{"compound": "tetragonal CuZnO2 (copper zinc oxide)", "space_group": "I4_1/amd, tetragonal", "method": "DFT-LDA", "magnetic moment [μB per formula unit]": 0.00}
{"compound": "monoclinic FeNi2Te4 (iron nickel telluride)", "space_group": "C2/m, monoclinic", "method": "DFT (PBEsol)", "magnetic moment [μB per formula unit]": 0.37}
{"compound": "orthorhombic Ba3TaAs3O", "space_group": "Pnma, orthorhombic", "method": "r2SCAN meta-GGA", "magnetic moment [μB per formula unit]": 0.00}
{"compound": "monoclinic AgIrTe4 (silver iridium telluride)", "space_group": "P2/m, monoclinic", "method": "r2SCAN meta-GGA", "magnetic moment [μB per formula unit]": 0.00}
{"compound": "LaGdO2Se", "space_group": "P3m1", "method": "DFT-LDA", "remark": "another spin order may be lower", "magnetic moment [μB per formula unit]": 7.0}
{"compound": "tetragonal Ba4Al6WO16 (barium aluminum tungsten oxide)", "space_group": "I-4m2, tetragonal", "method": "r2SCAN meta-GGA", "magnetic moment [μB per formula unit]": 0.00}
{"compound": "NbTe", "space_group": "P63/m", "method": "r2SCAN meta-GGA", "magnetic moment [μB per formula unit]": 0.00}
{"compound": "monoclinic LiAuGeO4", "space_group": "C2/c, monoclinic", "method": "r2SCAN meta-GGA", "magnetic moment [μB per formula unit]": 0.00}
{"compound": "monoclinic CoNi3Rh2 intermetallic", "space_group": "C2/m, monoclinic", "method": "r2SCAN meta-GGA", "magnetic moment [μB per formula unit]": 6.13}
{"compound": "LaNiAl6", "space_group": "P4/mmm", "method": "r2SCAN meta-GGA", "magnetic moment [μB per formula unit]": 0.00}
{"compound": "monoclinic Cu3Sc2IrO6 (copper scandium iridium oxide)", "space_group": "C2/m, monoclinic", "method": "r2SCAN+U", "magnetic moment [μB per formula unit]": 0.00}
{"compound": "tetragonal LuGaGe2 (lutetium gallium germanide)", "space_group": "P4/mmm, tetragonal", "method": "r2SCAN meta-GGA", "magnetic moment [μB per formula unit]": 0.00}